Y2WO6 in P212121 / r2SCAN meta-GGA / conventional cell volume (36 atoms): 468.0 Å³
siderite (FeCO3) / r²SCAN+D4 / unit cell volume (hexagonal axes, 30 atoms): 286.8 Å³
LiCuO in Cmme / HSE06 hybrid DFT / volume of the unit cell: 123.6 Å³ / number of atoms in the cell: 12 / volume per atom: 10.30 Å³
LiVO2(OH)2 in #4 / r²SCAN+D4 / volume of the unit cell: 165.9 Å³ / number of atoms in the cell: 16
Al5As3P2 in #160 / HSE06 hybrid DFT / unit-cell volume (hexagonal axes): 658.2 Å³ / number of formula units Z: 3
Ni3Pd in #139 / DFT (PBEsol) / unit cell volume (Z = 4): 184.6 Å³ / volume per atom: 11.54 Å³
Y2PtGe2 in #12 / r2SCAN meta-GGA / volume of the conventional unit cell (20 atoms): 417.8 Å³
TiPd5P in #123 / mBEEF / unit cell volume: 102.6 Å³ / number of atoms in the cell: 7